r2SCAN gives orthorhombic Ca2Au3 in No. 71 a volume per atom of 23.1 Å3/atom.
r2SCAN+rVV10 predicts that La2S3 in Pnma has an enthalpy of formation of -2.53 eV/atom. Experimentally, La2S3 (Pnma) has a formation enthalpy of -1287 kJ/mol (orthorhombic).
r2SCAN+rVV10 gives 1T-TiSeS in No. 156 a Ti 3d orbital occupancy per atom of 2.6, a Ti 3d-band center vs. EF (occupied states) of -3.29 eV, a Se 4p orbital occupancy per atom of 4.4, a Se 4p-band center vs. EF (occupied states) of -2.88 eV, a S 3p orbital occupancy per atom of 4.6 and a S 3p-band center vs. EF (occupied states) of -3.49 eV.
r2SCAN predicts that tetragonal MgRu2Si2 in No. 127 has a bare plasma frequency ωpl of 4.68 eV, an rms electron group velocity at EF of 5.96 ×10⁵ m/s, a ρ·λ of 13.9 ×10⁻¹⁶ Ω m², an ωp,min of 4.56 eV, a max. plasma freq. of 4.92 eV and a product of bulk resistivity and mean free path (ρ0λ) along the optimal axis of 12.4 ×10⁻¹⁶ Ω m².
HSE06 gives the O(1s) photoemission peak of trigonal Sr5Nb4O15 in No. 165 a binding energy below the valence band edge of 526.23 eV.
PBEsol predicts that tetragonal SrGaAlS4 in No. 125 has a volume per atom of 22.9 Å3/atom.
r2SCAN predicts that cryolite-type sodium hexafluorogallate has a phonon contribution to the Helmholtz free energy (T = 50 K) of 48 meV atom⁻¹, a phonon contribution to the Helmholtz free energy (T = 100 K) of 45 meV atom⁻¹, a phonon contribution to the Helmholtz free energy (T = 200 K) of 33 meV atom⁻¹, a phonon contribution to the Helmholtz free energy (T = 298 K) of 11 meV atom⁻¹, a phonon contribution to the Helmholtz free energy (T = 600 K) of -96 meV atom⁻¹ and a phonon contribution to the Helmholtz free energy (T = 1000 K) of -295 meV atom⁻¹.
PBEsol predicts that triclinic MgLiCuSiSTe3 in No. 1 has a strong optical absorption onset E_onset at 10 μm⁻¹ of 1.932 eV, a reflectance (589 nm) of 30.91 %, a refractive index at 589 nm of 3.353, an extinction coefficient at 589 nm of 0.680, a refractive index at 193 nm of 1.746 and an extinction coefficient at 193 nm of 2.227.